First-principles data

Formula & Symmetry & Theory & Result \\
\hline
CaMgSe2 & R-3m & r2SCAN+rVV10 & volume of the conventional unit cell (hexagonal axes, Z = 3) 275.4 Å³; volume per atom 22.95 Å³ \\
SrCaScTcO6 & F-43m & MACE-MPA-0 (machine-learned potential) & volume of the conventional unit cell 517.8 Å³; number of atoms in the cell 40 \\
HfV2TiSi8 & Amm2 & SevenNet-l3i5 (machine-learned potential) & volume of the conventional unit cell 343.9 Å³; number of atoms in the cell 24; volume per atom 14.33 Å³ \\
Cs2HfI6 (cesium hafnium iodide) & Fm-3m & PBEsol & volume of the conventional unit cell 1531 Å³; number of formula units Z 4; volume per atom 42.52 Å³ \\
TaNb2W4Cu & R-3m & MACE-MPA-0 (machine-learned potential) & volume of the conventional unit cell (hexagonal axes) 393.7 Å³; number of formula units Z 3 \\
GaVO4 (gallium vanadate) & F-43m & PBEsol+U & volume of the conventional unit cell 545.3 Å³; number of formula units Z 4; volume per atom 22.72 Å³ \\
Rb3Ta2AsS11 & Cc & HSE06 & volume of the conventional unit cell 1913 Å³; number of formula units Z 4 \\
LiSmSn2 & Cmcm & r2SCAN & volume of the conventional unit cell (Z = 4) 382.1 Å³ \\